{"formula": "hexagonal NaCuHg intermetallic", "sg": "P6̄m2, hexagonal", "xc": "DFT (r2SCAN)", "unit cell volume [Å³]": 61.93, "number of formula units Z": 1, "volume per atom [Å³]": 20.64}
{"formula": "tetragonal Sc₈Si₅ (scandium silicide)", "sg": "I4/mcm, tetragonal", "xc": "DFT (r2SCAN)", "unit cell volume (Z = 4) [Å³]": 1016}
{"formula": "monoclinic Ca₂TaN₃ (calcium tantalum nitride)", "sg": "C2/c, monoclinic", "xc": "hybrid DFT (HSE06)", "unit cell volume (24 atoms) [Å³]": 367.1, "volume per atom [Å³]": 15.30}
{"formula": "orthorhombic MgCd₂Se₃ (magnesium cadmium selenide)", "sg": "Cmc2₁, orthorhombic", "xc": "DFT-PBEsol", "unit cell volume (Z = 4) [Å³]": 658.9, "volume per atom [Å³]": 27.45}
{"formula": "TiAgZnIn", "sg": "P4mm", "xc": "DFT-PBEsol", "unit cell volume (Z = 1) [Å³]": 67.53}
{"formula": "tetragonal Hf₂Pt₃ intermetallic", "sg": "I4/mmm, tetragonal", "xc": "DFT (LDA)", "unit cell volume [Å³]": 169.4, "number of formula units Z": 2}
{"formula": "monoclinic V₂P₂O₇", "sg": "C2/m, monoclinic", "xc": "DFT (r2SCAN)", "unit cell volume [Å³]": 244.9, "number of atoms in the cell": 22}
{"formula": "geikielite (TiMgO₃)", "sg": "R3̄, rhombohedral", "xc": "SevenNet-l3i5+D3(BJ) (machine-learned potential)", "unit cell volume (hexagonal axes, Z = 6) [Å³]": 308.8}
{"formula": "orthorhombic BaSn intermetallic", "sg": "Cmcm, orthorhombic", "xc": "DFT (r2SCAN)", "unit cell volume [Å³]": 319.6, "number of formula units Z": 4}
{"formula": "tetragonal CuGaSnSe₄ (copper gallium tin selenide)", "sg": "I4̄, tetragonal", "xc": "DFT (r2SCAN)", "unit cell volume (Z = 2) [Å³]": 352.2}
{"formula": "rhombohedral GeHgSe₂", "sg": "R3m, rhombohedral", "xc": "rVV10", "unit cell volume (hexagonal axes, 12 atoms) [Å³]": 342.5}
{"formula": "tetragonal SrAlAmO₄ (strontium aluminum americium oxide)", "sg": "I4mm, tetragonal", "xc": "DFT (r2SCAN)", "unit cell volume (14 atoms) [Å³]": 171.6}
{"formula": "trigonal RhVTe₂ (rhodium vanadium telluride)", "sg": "P3̄m1, trigonal", "xc": "r2SCAN+rVV10", "unit cell volume [Å³]": 83.28, "number of atoms in the cell": 4}
{"formula": "monoclinic Zr₂Cu₄Se₅S", "sg": "Cm, monoclinic", "xc": "SG4", "unit cell volume (24 atoms) [Å³]": 470.4}
{"formula": "monoclinic Nb₅TaC₃S₆", "sg": "Cm, monoclinic", "xc": "rVV10", "unit cell volume (30 atoms) [Å³]": 490.4}
{"formula": "rhombohedral YScAl₂N₄ (yttrium scandium aluminum nitride)", "sg": "R3m, rhombohedral", "xc": "DFT-PBEsol", "unit cell volume (hexagonal axes, Z = 3) [Å³]": 252.2}
{"formula": "rhombohedral Ge₃Pb₃C₂", "sg": "R3m, rhombohedral", "xc": "revPBE", "unit cell volume (hexagonal axes, 24 atoms) [Å³]": 556.2, "volume per atom [Å³]": 23.18}
{"formula": "rhombohedral Cd₃PbS₂Se₂", "sg": "R3m, rhombohedral", "xc": "DFT (r2SCAN)", "unit cell volume (hexagonal axes, 24 atoms) [Å³]": 702.6}
{"formula": "Hf2S2TeSe", "sg": "P-1", "xc": "r2SCAN+D3(BJ)", "unit cell volume [Å³]": 305.5, "number of formula units Z": 2}
{"formula": "GdAs", "sg": "Fm-3m", "xc": "vdW-DF-cx", "unit cell volume (8 atoms) [Å³]": 197.5}
{"formula": "rhombohedral V₂CAl", "sg": "R3̄m, rhombohedral", "xc": "optB86b-vdW", "unit cell volume (hexagonal axes) [Å³]": 145.1, "number of formula units Z": 3}
{"formula": "BaVSn2F8", "sg": "P-1", "xc": "DFT-PBEsol", "unit cell volume (Z = 1) [Å³]": 191.2}
{"formula": "Y4ZrPd15", "sg": "P4/mmm", "xc": "DFT (r2SCAN)", "unit cell volume (Z = 1) [Å³]": 338.4, "volume per atom [Å³]": 16.92}
{"formula": "orthorhombic Sc₃Rh₂Ga₉ intermetallic", "sg": "Immm, orthorhombic", "xc": "DFT (r2SCAN)", "unit cell volume [Å³]": 458.1, "number of formula units Z": 2}